Simulation summary

CdCu2GeSeS3 (Cm, No. 8), copper-site magnesium
functional: HSE
(0/+) thermodynamic transition level above the valence band edge: 1.40 eV
(0/+) thermodynamic transition level below the conduction band edge: 0.01 eV

Rh2USi2 (P4/nmm, No. 129)
functional: r²SCAN
magnetic moment per atom: 0.5 μB per atom

HfPb3Li2S6 (C2/m, No. 12)
functional: r²SCAN
minimum Hf–S interatomic distance: 2.56 Å
minimum Li–S interatomic distance: 2.64 Å
minimum Pb–S interatomic distance: 2.83 Å

ZnCo4La2Ge3 (P-4m2, No. 115)
functional: AM05
D(E) averaged from about 0.2 eV below to about 0.2 eV above EF: 0.986 states/eV per atom

InNi5Se (P4/mmm, No. 123)
functional: r²SCAN
imaginary part of the interband dielectric function at 3 eV: 9.5
imaginary part of the interband dielectric function at 5 eV: 6.9

FeCsF4 (P4/nmm, No. 129)
functional: r²SCAN+U
E above hull: 0.0 meV/atom
mass density: 4.40 g/cm3

TaInI6 (C2/m, No. 12)
functional: r²SCAN+rVV10
calculated band gap with SOC: 0.00 eV

Al3IrSc2 (R-3m, No. 166)
functional: r²SCAN
modulus of the aluminum nuclear quadrupole coupling e²Qq/h: 5.95 MHz
highest nuclear quadrupole resonance frequency of aluminum: 1.78 MHz

Hf6Fe5Zn (Immm)
functional: r²SCAN
minimum Hf–Fe interatomic distance: 2.71 Å
minimum Hf–Zn interatomic distance: 2.78 Å

AlCo4Zr (F-43m, No. 216)
functional: r²SCAN
volume per atom: 13 A^3/atom

Sc6Se3Te2O (C2/m, No. 12)
functional: r²SCAN+D3(BJ)
D(E) averaged from about 0.4 eV below to about 0.4 eV above EF: 0.518 states/eV per atom
mixing energy relative to Sc2SeTe and Sc2SeO in the R-3m structure: 90.95 meV/atom

C15H11AgCl3N5O3 (P-1, No. 2)
functional: r²SCAN+rVV10
elastic constant C44: 8.4 GPa
elastic constant C55: 13.5 GPa
elastic constant C66: 6.6 GPa
elastic constant C14: 4.3 GPa
elastic constant C15: -5.2 GPa
elastic constant C16: -0.8 GPa

SnIn5Ru6 (Cmmm, No. 65)
functional: GGA-PBEsol
volume per atom: 16 A^3/atom

ScHf2Si2 (P4/mbm)
functional: r²SCAN
real permittivity ε′ at 633 nm: 9.2
ε″(633 nm): 18

K6MgCl8 (Fm-3m)
functional: r²SCAN, harmonic
minimum optical phonon frequency at q = 0 (r2SCAN, imaginary given as negative): 60 1/cm
maximum Γ-point phonon frequency ω_max (r²SCAN, no non-analytic term correction): 242 1/cm
DFT (r2SCAN) frequency of the lowest-lying period-doubling lattice mode (imaginary taken as negative): 37 1/cm
most negative vibrational frequency with the r2SCAN meta-GGA (0 if all frequencies are real): 0 1/cm
phonon cutoff frequency from r2SCAN: 273 1/cm
phonon DOS centroid (r2SCAN): 133 1/cm

Cr2NiRh6 (Fmmm)
functional: r²SCAN
magnetic moment per atom: 0.2 μB per atom

tetragonal AlInP2(100) [zincblende (110)] with an orthorhombic Sr3P4(110) overlayer, lattice match 2
functional: r²SCAN+rVV10 with HSE06 band edges
Ev(Sr3P4) - Ev(AlInP2): 0.632 eV
Ec(Sr3P4) - Ec(AlInP2): -0.0542 eV

SiAs, neutral silicon vacancy (site 3 of 3) in a sheet, 36-atom supercell, As-rich conditions
functional: PET-OMAD-S (machine-learned potential)
formation enthalpy: 1.8 eV

Sm4Ge3S12 (R3c, No. 161)
functional: r²SCAN
average on-site force constant of Sm: 112 N/m
average on-site force constant of Ge: 265 N/m
average on-site force constant of S: 132 N/m

CoSr2BaO5 (I4/mcm, No. 140)
functional: r²SCAN+U
antiferromagnetic ordering temperature: 27 K
mean-field estimate of the ordering temperature: 39 K
Curie-Weiss temperature θCW: -6.0 K
bandwidth of the spin-wave dispersion: 5.7 meV
maximum magnon velocity v_max: 2.0 km/s
min. magnon speed: 1.1 km/s

AlMg2Ba (Cmcm, No. 63)
functional: r²SCAN
remark: metallic, and in good metals electrons carry most of the heat
bulk-to-shear modulus ratio: 1.47
longitudinal acoustic velocity: 4.28 km/s
speed of sound (transverse waves): 2.55 km/s
vm: 2.83 km/s
Debye temperature TD: 269 K
theoretical minimum κL: 0.53 W m⁻¹ K⁻¹

PdNi2Sn4 (R-3m), at 4 GPa
functional: GGA-PBEsol
remark: without LO-TO splitting
top zone-centre optical mode: 234 1/cm

SnInY6C2 (Fm-3m, No. 225), at the lattice parameters of Y6SnGeC2
functional: MACE-MPA-0 (machine-learned potential)
remark: without LO-TO splitting
top zone-centre optical mode: 464 1/cm

MnVP (Pnma, No. 62)
functional: r²SCAN
shear modulus of elasticity: 115 GPa
tensile modulus: 284 GPa
ν: 0.24
mass density: 6.34 g/cm3
bulk modulus −V(∂P/∂V): 178 GPa
universal anisotropy index A^U: 0.39

Ni5Ce2B4(110) surface (C2/m, No. 12), spin polarization neglected
functional: RPBE
electron work function: 3.4 eV

Ba2CaAlSn2 (Ibam)
functional: r²SCAN
main component Vzz of the EFG tensor at Sn: -15.3 ×10²¹ V/m²
EFG asymmetry parameter η at the Sn site: 0.52

In6MgCa2 (P6/mmm, No. 191)
functional: r²SCAN
Drude plasma energy ħΩ_p: 5.84 eV
vF,rms: 9.44 ×10⁵ m/s
ρ0λ product: 14.1 ×10⁻¹⁶ Ω m²
ωp,min: 5.43 eV
largest intraband plasma frequency: 6.58 eV
electrical resistivity times electron mean free path (ρ·λ) for transport along the best axis: 11.4 ×10⁻¹⁶ Ω m²

Al4Ir2Ru5CoTi4 (I4mm, No. 107), widely separated impurity pair
functional: r²SCAN
D(E) averaged from about 0.4 eV below to about 0.4 eV above EF: 0.245 states/eV per atom
pairwise interaction energy ΔE_int (positive = repulsive): 0.208 eV

Ag4CuAuNb2Te8 (I-4m2), at 1.5 GPa
functional: optB88-vdW
calculated direct gap Eg,dir: 1.162 eV

cubic MnO(100) on top of cubic GaN(100)
functional: r²SCAN+rVV10
work of separation per unit area: 2.17 J/m²
minimum interfacial distance: 2.02 Å
interfacial dipole: -0.686 eV

PaRhTlS3 (Cmcm, No. 63)
functional: r²SCAN
main component Vzz of the EFG tensor at Tl: -4.33 ×10²¹ V/m²
EFG asymmetry parameter η at the Tl site: 0.45
main component Vzz of the EFG tensor at Rh: -12.6 ×10²¹ V/m²
EFG asymmetry parameter η at the Rh site: 0.78

In2Zn (Fm-3m, No. 225)
functional: AM05
volume per atom: 23 A^3/atom